{"compound": "AsC4Nb6P3Ti2", "space_group": "No. 8", "method": "PBEsol+DMFT", "γ_el [mJ/(mol K²)]": 11.46}
{"compound": "Rh2CoAl", "space_group": "P3m1", "method": "PBEsol+DMFT", "γ_el [mJ/(mol K²)]": 15.340}
{"compound": "MnFe", "space_group": "Pmmn", "method": "r2SCAN", "convex hull distance ΔE_hull [meV/atom]": 48, "cohesive energy per atom [eV atom⁻¹]": 3.90, "density of states at the Fermi energy [per eV per atom]": 0.41, "Sommerfeld parameter γ from the bare DOS at E_F [mJ/(mol K²)]": 1.92, "density ρ [g/cc]": 7.32}
{"compound": "beta-ITe", "method": "r2SCAN+rVV10", "vib. entropy (50 K) [J/(mol K)]": 25.4, "vib. entropy (100 K) [J/(mol K)]": 51.8, "vib. entropy (200 K) [J/(mol K)]": 84.0, "vib. entropy (298 K) [J/(mol K)]": 103.4, "vib. entropy (600 K) [J/(mol K)]": 137.8, "vib. entropy (1000 K) [J/(mol K)]": 163.4, "experiment": "ITe (α, P-1): standard entropy = 108.7 J/(mol K) (298.15 K, specific heat)"}
{"compound": "Ga2AlPN2", "space_group": "Imm2", "method": "PBEsol", "min. optical phonon freq. at Γ (imag. as negative) [cm-1]": 128.8, "mean coefficient of linear thermal expansion at T = 300 K [ppm/°C]": 4.141, "mean Gruneisen parameter ⟨γ⟩ (300 K)": 0.748, "constant-pressure heat capacity at 300 K [J/(mol K)]": 115.44, "entropy at 298.15 K [J/(mol K)]": 114.72}
{"compound": "PdPt4Te8", "space_group": "R-3m", "method": "r2SCAN+rVV10", "convex hull distance ΔE_hull [meV/atom]": 71, "cohesive energy per atom [eV atom⁻¹]": 4.11, "density of states at the Fermi energy [per eV per atom]": 0.39, "Sommerfeld parameter γ from the bare DOS at E_F [mJ/(mol K²)]": 12.0, "density ρ [g/cc]": 9.35, "E_form (SOC) [eV atom⁻¹]": -0.324}
{"compound": "Mg2MoRu", "space_group": "P4mm", "method": "r2SCAN", "convex hull distance ΔE_hull [meV/atom]": 85, "cohesive energy per atom [eV atom⁻¹]": 3.84, "density of states at the Fermi energy [per eV per atom]": 0.30, "Sommerfeld parameter γ from the bare DOS at E_F [mJ/(mol K²)]": 2.80, "density ρ [g/cc]": 6.00}
{"compound": "Rh5Ta", "space_group": "No. 65", "method": "PBEsol+DMFT", "γ_el [mJ/(mol K²)]": 12.372}
{"compound": "Fe4B3", "space_group": "Pnma", "method": "r2SCAN", "convex hull distance ΔE_hull [meV/atom]": 15, "cohesive energy per atom [eV atom⁻¹]": 5.56, "density of states at the Fermi energy [per eV per atom]": 0.42, "Sommerfeld parameter γ from the bare DOS at E_F [mJ/(mol K²)]": 6.86, "density ρ [g/cc]": 7.05}
{"compound": "CIn2Pd2Rh4", "space_group": "No. 123", "method": "r2SCAN", "convex hull distance ΔE_hull [meV/atom]": 41, "cohesive energy per atom [eV atom⁻¹]": 4.99, "density of states at the Fermi energy [per eV per atom]": 0.79, "Sommerfeld parameter γ from the bare DOS at E_F [mJ/(mol K²)]": 16.83, "density ρ [g/cc]": 10.97}
{"compound": "As2NiZr2", "space_group": "No. 194", "method": "r2SCAN", "C_v(50 K) [J/(mol K)]": 31.5, "C_v(100 K) [J/(mol K)]": 74.5, "C_v(200 K) [J/(mol K)]": 107.0, "C_v(298 K) [J/(mol K)]": 116.0, "C_v(600 K) [J/(mol K)]": 122.5, "C_v(1000 K) [J/(mol K)]": 124.0}
{"compound": "KPu2SnBr8", "space_group": "P2/m", "method": "r2SCAN+rVV10", "convex hull distance ΔE_hull [meV/atom]": 119, "cohesive energy per atom [eV atom⁻¹]": 3.59, "density of states at the Fermi energy [per eV per atom]": 0.46, "Sommerfeld parameter γ from the bare DOS at E_F [mJ/(mol K²)]": 13.1, "density ρ [g/cc]": 4.96, "E_form (SOC) [eV atom⁻¹]": -1.578}
{"compound": "Na2CoS2", "space_group": "Ibam", "method": "r2SCAN", "C_v(50 K) [J/(mol K)]": 34.0, "C_v(100 K) [J/(mol K)]": 75.5, "C_v(200 K) [J/(mol K)]": 107.0, "C_v(298 K) [J/(mol K)]": 116.0, "C_v(600 K) [J/(mol K)]": 122.5, "C_v(1000 K) [J/(mol K)]": 124.0}
{"compound": "rutile F2Mg", "method": "r2SCAN", "min. optical phonon freq. at Γ (imag. as negative) [cm-1]": 84.52, "mean coefficient of linear thermal expansion at T = 300 K [ppm/°C]": 8.800, "linear thermal expansion coefficient perpendicular to the c axis at 300 K [ppm/°C]": 7.482, "linear thermal expansion coefficient parallel to the c axis at 300 K [ppm/°C]": 11.44, "mean Gruneisen parameter ⟨γ⟩ (300 K)": 0.935, "constant-pressure heat capacity at 300 K [J/(mol K)]": 60.18, "experiment": "linear thermal expansion coefficient = 11 10⁻⁶/K (polycrystal, hot-pressed), linear thermal expansion coefficient = 8.9 10⁻⁶/K (single crystal, in the basal plane, at 273 or 293 K), linear thermal expansion coefficient = 14 10⁻⁶/K (tetragonal, along c), Grüneisen parameter = 1.02 (298 K), heat capacity = 61.6 J/(mol K) (298 K)"}
{"compound": "Ag3CsPr2Te5", "space_group": "No. 63", "method": "r2SCAN+rVV10", "vib. entropy (50 K) [J/(mol K)]": 113, "vib. entropy (100 K) [J/(mol K)]": 255, "vib. entropy (200 K) [J/(mol K)]": 431, "vib. entropy (298 K) [J/(mol K)]": 538, "vib. entropy (600 K) [J/(mol K)]": 727, "vib. entropy (1000 K) [J/(mol K)]": 867}
{"compound": "CoPPt5", "space_group": "No. 123", "method": "r2SCAN", "convex hull distance ΔE_hull [meV/atom]": 0.0, "cohesive energy per atom [eV atom⁻¹]": 5.52, "density of states at the Fermi energy [per eV per atom]": 0.43, "Sommerfeld parameter γ from the bare DOS at E_F [mJ/(mol K²)]": 7.07, "density ρ [g/cc]": 16.97, "E_form (SOC) [eV atom⁻¹]": -0.274}
{"compound": "Ga2Sn5Y4", "space_group": "No. 10", "method": "r2SCAN", "convex hull distance ΔE_hull [meV/atom]": 34, "cohesive energy per atom [eV atom⁻¹]": 4.18, "density of states at the Fermi energy [per eV per atom]": 0.25, "Sommerfeld parameter γ from the bare DOS at E_F [mJ/(mol K²)]": 6.4, "density ρ [g/cc]": 6.53, "E_form (SOC) [eV atom⁻¹]": -0.682}
{"compound": "CoPd2Pt2", "space_group": "No. 139", "method": "PBEsol+DMFT", "γ_el [mJ/(mol K²)]": 57.35}
{"compound": "N2OSr3Zn", "space_group": "No. 123", "method": "r2SCAN", "C_v(50 K) [J/(mol K)]": 38.5, "C_v(100 K) [J/(mol K)]": 90.3, "C_v(200 K) [J/(mol K)]": 135.1, "C_v(298 K) [J/(mol K)]": 152.6, "C_v(600 K) [J/(mol K)]": 168.0, "C_v(1000 K) [J/(mol K)]": 172.2}
{"compound": "Pt3Ru", "space_group": "No. 221", "method": "PET-OMAD-S (machine-learned potential)", "mean coefficient of linear thermal expansion at T = 300 K [ppm/°C]": 8.255, "mean Gruneisen parameter ⟨γ⟩ (300 K)": 2.529, "constant-pressure heat capacity at 300 K [J/(mol K)]": 97.72, "entropy at 298.15 K [J/(mol K)]": 146.20}
{"compound": "AuGa3Ge2La3", "space_group": "No. 189", "method": "r2SCAN", "convex hull distance ΔE_hull [meV/atom]": 147, "cohesive energy per atom [eV atom⁻¹]": 4.24, "density of states at the Fermi energy [per eV per atom]": 0.49, "Sommerfeld parameter γ from the bare DOS at E_F [mJ/(mol K²)]": 10.44, "density ρ [g/cc]": 7.68, "E_form (SOC) [eV atom⁻¹]": -0.753}
{"compound": "FeSb2Zr6", "space_group": "No. 189", "method": "r2SCAN", "convex hull distance ΔE_hull [meV/atom]": 0.0, "cohesive energy per atom [eV atom⁻¹]": 5.42, "density of states at the Fermi energy [per eV per atom]": 0.64, "Sommerfeld parameter γ from the bare DOS at E_F [mJ/(mol K²)]": 13.50, "density ρ [g/cc]": 7.26, "E_form (SOC) [eV atom⁻¹]": -0.546}
{"compound": "AgTe5", "space_group": "No. 63", "method": "r2SCAN+rVV10", "convex hull distance ΔE_hull [meV/atom]": 22, "cohesive energy per atom [eV atom⁻¹]": 2.61, "density of states at the Fermi energy [per eV per atom]": 0.53, "Sommerfeld parameter γ from the bare DOS at E_F [mJ/(mol K²)]": 7.44, "density ρ [g/cc]": 7.03, "E_form (SOC) [eV atom⁻¹]": 0.001}
{"compound": "NiSn2", "space_group": "No. 225", "method": "PBEsol+DMFT", "γ_el [mJ/(mol K²)]": 3.183}